Within r2SCAN+rVV10, amorphous Sb31As12Se52Te5 (remark: a learned potential made the glass) is found to have a harmonic heat capacity (500 K) of 0.261 J/(g K) and a harmonic heat capacity (600 K) of 0.262 J/(g K). Within r2SCAN+rVV10, amorphous germanium-tellurium-sulfur (16 at.% Ge, 50 at.% Te and 34 at.% S) (remark: a learned potential made the glass; the alloy has partly unmixed) is found to have a harmonic heat capacity (500 K) of 0.281 J/(g K) and a harmonic heat capacity (600 K) of 0.284 J/(g K). amorphous Zn$_{16.3}$In$_{11.4}$Hf$_{7.3}$Ge$_{5.7}$O$_{59.3}$ was studied in r2SCAN+rVV10 (remark: a learned potential made the glass), where its harmonic heat capacity (500 K) equals 0.447 J/(g K) and its harmonic heat capacity (600 K) equals 0.460 J/(g K). Within r2SCAN+rVV10, amorphous Hf$_{27}$Si$_{3.3}$Zr$_{3}$O$_{66.7}$ (remark: a learned potential made the glass) is found to have a harmonic heat capacity (100 K) of 0.122 J/(g K), a harmonic heat capacity (150 K) of 0.183 J/(g K), a harmonic heat capacity (200 K) of 0.231 J/(g K), a harmonic heat capacity (250 K) of 0.268 J/(g K), a harmonic heat capacity (300 K) of 0.295 J/(g K) and a harmonic heat capacity (400 K) of 0.331 J/(g K). Within r2SCAN+rVV10, amorphous antimony-tellurium-selenium (30 at.% Sb, 24 at.% Te and 46 at.% Se) (remark: a learned potential made the glass) is found to have a harmonic heat capacity (500 K) of 0.238 J/(g K) and a harmonic heat capacity (600 K) of 0.239 J/(g K). amorphous Sn$_{21.1}$Mg$_{7.5}$Si$_{7.2}$O$_{64.2}$ was studied in r2SCAN+rVV10 (remark: a learned potential made the glass), where its harmonic heat capacity (100 K) equals 0.177 J/(g K), its harmonic heat capacity (150 K) equals 0.273 J/(g K), its harmonic heat capacity (200 K) equals 0.350 J/(g K), its harmonic heat capacity (250 K) equals 0.410 J/(g K), its harmonic heat capacity (300 K) equals 0.455 J/(g K) and its harmonic heat capacity (400 K) equals 0.515 J/(g K). Within DFT (r2SCAN), amorphous iron-scandium-phosphorus-carbon (65 at.% Fe, 11 at.% Sc, 18 at.% P and 6 at.% C) (remark: a learned potential made the glass) is found to have a harmonic heat capacity (100 K) of 0.260 J/(g K), a harmonic heat capacity (150 K) of 0.358 J/(g K), a harmonic heat capacity (200 K) of 0.413 J/(g K), a harmonic heat capacity (250 K) of 0.446 J/(g K), a harmonic heat capacity (300 K) of 0.467 J/(g K) and a harmonic heat capacity (400 K) of 0.490 J/(g K). Within r2SCAN+rVV10, amorphous Al$_{35.1}$Si$_{8.8}$O$_{28.1}$N$_{28.1}$ (remark: a learned potential made the glass) is found to have a harmonic heat capacity (100 K) of 0.200 J/(g K), a harmonic heat capacity (150 K) of 0.368 J/(g K), a harmonic heat capacity (200 K) of 0.521 J/(g K), a harmonic heat capacity (250 K) of 0.651 J/(g K), a harmonic heat capacity (300 K) of 0.756 J/(g K) and a harmonic heat capacity (400 K) of 0.905 J/(g K). amorphous Ge$_{2}$SeS was studied in r2SCAN+rVV10 (remark: a learned potential made the glass), where its harmonic heat capacity (500 K) equals 0.379 J/(g K) and its harmonic heat capacity (600 K) equals 0.382 J/(g K). Within r2SCAN+rVV10, amorphous Hf$_{14.3}$Si$_{11.2}$Al$_{9.4}$O$_{65.1}$ (remark: a learned potential made the glass) is found to have a harmonic heat capacity (100 K) of 0.152 J/(g K), a harmonic heat capacity (150 K) of 0.236 J/(g K), a harmonic heat capacity (200 K) of 0.305 J/(g K), a harmonic heat capacity (250 K) of 0.360 J/(g K), a harmonic heat capacity (300 K) of 0.404 J/(g K) and a harmonic heat capacity (400 K) of 0.466 J/(g K). Within r2SCAN+rVV10, amorphous germanium-tellurium-selenium (15 at.% Ge, 45 at.% Te and 40 at.% Se) (remark: a learned potential made the glass) is found to have a harmonic heat capacity (100 K) of 0.189 J/(g K), a harmonic heat capacity (150 K) of 0.217 J/(g K), a harmonic heat capacity (200 K) of 0.229 J/(g K), a harmonic heat capacity (250 K) of 0.236 J/(g K), a harmonic heat capacity (300 K) of 0.240 J/(g K) and a harmonic heat capacity (400 K) of 0.244 J/(g K). Within r2SCAN+rVV10, amorphous Al$_{18.4}$Ta$_{6.4}$Ti$_{6}$Si$_{4.6}$O$_{64.7}$ (remark: a learned potential made the glass) is found to have a harmonic heat capacity (500 K) of 0.678 J/(g K) and a harmonic heat capacity (600 K) of 0.712 J/(g K). Within DFT (r2SCAN), amorphous N28Ti28Mg23Cu21 (remark: a learned potential made the glass; the alloy has partly unmixed; some cells are partly ordered) is found to have a harmonic heat capacity (500 K) of 0.639 J/(g K) and a harmonic heat capacity (600 K) of 0.653 J/(g K). Within r2SCAN+rVV10, amorphous Al$_{21.8}$Hf$_{15.2}$O$_{63}$ (remark: a learned potential made the glass) is found to have a harmonic heat capacity (100 K) of 0.138 J/(g K), a harmonic heat capacity (150 K) of 0.224 J/(g K), a harmonic heat capacity (200 K) of 0.299 J/(g K), a harmonic heat capacity (250 K) of 0.358 J/(g K), a harmonic heat capacity (300 K) of 0.403 J/(g K) and a harmonic heat capacity (400 K) of 0.463 J/(g K). amorphous Si:H (67 at.% Si and 33 at.% H, density 1.836 g/cm³) was studied in r2SCAN+rVV10 (remark: a learned potential made the glass; the alloy has partly unmixed), where its harmonic heat capacity (500 K) equals 1.04 J/(g K) and its harmonic heat capacity (600 K) equals 1.09 J/(g K). Within r2SCAN+rVV10, amorphous Hf$_{21.1}$La$_{14.7}$O$_{64.2}$ (remark: a learned potential made the glass) is found to have a harmonic heat capacity (500 K) of 0.333 J/(g K) and a harmonic heat capacity (600 K) of 0.342 J/(g K). amorphous germanium-silicon-tellurium-sulfur (22 at.% Ge, 24 at.% Si, 6 at.% Te and 48 at.% S) was studied in r2SCAN+rVV10 (remark: a learned potential made the glass), where its harmonic heat capacity (500 K) equals 0.513 J/(g K) and its harmonic heat capacity (600 K) equals 0.522 J/(g K). amorphous Si$_{31}$K$_{4.6}$O$_{64.3}$ was studied in r2SCAN+rVV10 (remark: a learned potential made the glass), where its harmonic heat capacity (100 K) equals 0.289 J/(g K), its harmonic heat capacity (150 K) equals 0.431 J/(g K), its harmonic heat capacity (200 K) equals 0.550 J/(g K), its harmonic heat capacity (250 K) equals 0.649 J/(g K), its harmonic heat capacity (300 K) equals 0.732 J/(g K) and its harmonic heat capacity (400 K) equals 0.860 J/(g K). amorphous iron-niobium-boron (68 at.% Fe, 9 at.% Nb and 23 at.% B) was studied in DFT (r2SCAN) (remark: a learned potential made the glass), where its harmonic heat capacity (100 K) equals 0.219 J/(g K), its harmonic heat capacity (150 K) equals 0.313 J/(g K), its harmonic heat capacity (200 K) equals 0.372 J/(g K), its harmonic heat capacity (250 K) equals 0.409 J/(g K), its harmonic heat capacity (300 K) equals 0.434 J/(g K) and its harmonic heat capacity (400 K) equals 0.464 J/(g K). Within r2SCAN+rVV10, amorphous Al$_{33}$Sr$_{8.8}$O$_{58.2}$ (remark: a learned potential made the glass) is found to have a harmonic heat capacity (100 K) of 0.236 J/(g K), a harmonic heat capacity (150 K) of 0.372 J/(g K), a harmonic heat capacity (200 K) of 0.486 J/(g K), a harmonic heat capacity (250 K) of 0.579 J/(g K), a harmonic heat capacity (300 K) of 0.653 J/(g K) and a harmonic heat capacity (400 K) of 0.754 J/(g K). amorphous Hf$_{18.4}$Ta$_{12.8}$O$_{68.8}$ was studied in r2SCAN+rVV10 (remark: a learned potential made the glass), where its harmonic heat capacity (100 K) equals 0.120 J/(g K), its harmonic heat capacity (150 K) equals 0.176 J/(g K), its harmonic heat capacity (200 K) equals 0.220 J/(g K), its harmonic heat capacity (250 K) equals 0.253 J/(g K), its harmonic heat capacity (300 K) equals 0.278 J/(g K) and its harmonic heat capacity (400 K) equals 0.311 J/(g K). Within r2SCAN+rVV10, amorphous Hf$_{23.4}$Zr$_{11.5}$O$_{56}$N$_{9.1}$ (remark: a learned potential made the glass) is found to have a harmonic heat capacity (500 K) of 0.357 J/(g K) and a harmonic heat capacity (600 K) of 0.369 J/(g K).